DFT results

We ran PBEsol on AlNb2Ru3 in #123 and found that its cell volume (Z = 1) is 88.39 Å³ and its volume per atom is 14.73 Å³. We ran PET-MAD-S 1.6+D3(BJ) (machine-learned potential) on Ag2BiSbS2Cl4 in #38 and found that its unit cell volume is 471.4 Å³, its number of formula units Z is 2 and its volume per atom is 23.57 Å³. We ran r2SCAN on CaPtCd2 in #63 and found that its unit cell volume (Z = 4) is 355.4 Å³. When ZrTi6Sb6 in #191 is calculated with PBEsol, the cell volume (13 atoms) is 250.9 Å³ and the volume per atom is 19.30 Å³. We ran r²SCAN+U+rVV10 on NiVOF5 in Pc and found that its unit cell volume is 186.7 Å³ and its number of atoms in the cell is 16. We ran SCAN+rVV10 on VGeW in #107 and found that its volume of the unit cell (Z = 2) is 84.96 Å³. When CaLa2TiO6 in #148 is calculated with PBEsol, the cell volume V (hexagonal axes) is 401.9 Å³, the number of atoms in the cell is 30 and the volume per atom is 13.40 Å³. When YScN2 in C2/m is calculated with PBE, the unit cell volume is 317.4 Å³ and the number of atoms in the cell is 24. When Ag3GaAl3 in #176 is calculated with r2SCAN, the cell volume V (14 atoms) is 233.2 Å³. When Zr3Sn in Pmmn is calculated with PET-OMAD-S (machine-learned potential), the cell volume is 172.6 Å³ and the number of formula units Z is 2. When CsBiGeS4 in #14 is calculated with r2SCAN, the unit cell volume is 832.4 Å³ and the number of formula units Z is 4. We ran r2SCAN on Mg3Zn5S6Te2 in #156 and found that its cell volume is 367.3 Å³ and its number of atoms in the cell is 16. When TaNbNi in #46 is calculated with MS-PBEl, the conventional cell volume is 184.4 Å³ and the number of formula units Z is 4. When BiIn2TaO8 in #65 is calculated with r2SCAN, the unit-cell volume (24 atoms) is 307.9 Å³. When In5As2Sb3 in #44 is calculated with r2SCAN, the volume of the unit cell is 648.2 Å³, the number of formula units Z is 2 and the volume per atom is 32.41 Å³. We ran r2SCAN on Ti2BiS in #166 and found that its cell volume (hexagonal axes, Z = 3) is 224.8 Å³.